With rVV10, we obtain for CaAgSeI (R-3m) (on the lattice of CaAgTeI) (remark: without LO-TO splitting) an ω_max(Γ) of 203 cm⁻¹. With AM05, we obtain for InPd5 (P-62m, hexagonal) (remark: without LO-TO splitting) an ω_max(Γ) of 213 cm⁻¹. With CHGNet 0.3.0 (machine-learned potential), we obtain for GeC (P-6m2) (-3% biaxial strain in the (0001) plane, other dimensions held) (remark: without LO-TO splitting) an ω_max(Γ) of 972 cm⁻¹. Calculations on CdMgTe3Zn (P1, triclinic) with MACE-MPA-0+D3(BJ) (machine-learned potential) (remark: without LO-TO splitting) yield an ω_max(Γ) of 253 cm⁻¹.